film of Pt₃Hf on HfO₂
functional: DFT (r2SCAN)
remark: a learned potential made the glass
workfunction of the detached gate metal: 4.39 eV
work of separation W_sep without relaxation: 2.33 J/m^2

film of crystalline PtW on ZrO₂, with 2 interfacial O atoms per nm²
functional: DFT (r2SCAN)
remark: a learned potential made the glass
workfunction of the detached gate metal: 5.500 eV
work of separation W_sep without relaxation: 3.047 J/m^2